Simulation summary

Calculations on Kr (P63/mmc, #194) with DFT-LDA (remark: doubtful: it includes the strain energy of another functional's geometry) yield an energy relative to the fcc structure of 4.13 meV/atom.